Calculations on vanadium monoboride (VB) (Pnma, No. 62) with DFT-LDA yield a N(E) within ~0.4 eV of E_F of 0.316 states/eV per atom.

With r2SCAN+SOC, we obtain for a neutral Ti vacancy in Ti2NbTa2C5 (R-3m) (40-atom cell) a N(E) within ~0.4 eV of E_F of 0.263 states/eV per atom.

With AM05, we obtain for ordered ZrNbAl0.5Ga0.5 (Cmcm, No. 63) a N(E) within ~0.4 eV of E_F of 0.809 states/eV per atom.

Calculations on Mo4SnS6Se4 (P3m1, No. 156) (at p = 0.5 GPa) with rev-vdW-DF2 yield a N(E) within ~0.4 eV of E_F of 0.519 states/eV per atom.